Calculated properties

Task: estimate the r2SCAN result for Nb2Ta4Hf in No. 40.
Answer: σ_abs/V for a small spherical nanoparticle in water at λ = 400–700 nm 12 μm²/μm³ and σ_abs/V for a small spherical nanoparticle in water at λ = 700–1350 nm 2.9 μm²/μm³

Task: estimate the r2SCAN result for Hf8Rh2O in C2/m.
Answer: σ_abs/V for a small spherical nanoparticle in water at λ = 400–700 nm 14 μm²/μm³ and σ_abs/V for a small spherical nanoparticle in water at λ = 700–1350 nm 4.9 μm²/μm³